Simulation summary

Q: What does r²SCAN+U give for CuPd4O5 (space group Ama2)?
A: The ferromagnetic stabilization energy relative to the lowest competing magnetic order is -6 meV per magnetic atom.

Q: What does r2SCAN meta-GGA give for LiMnGe (space group F-43m)?
A: The ferromagnetic stabilization energy relative to the lowest competing magnetic order is 185 meV per magnetic atom.

Q: What does r²SCAN+U give for rhombohedral Ca₄Fe₁₄O₂₅ (space group R32)?
A: The ferromagnetic stabilization energy relative to the lowest competing magnetic order is -165 meV per magnetic atom.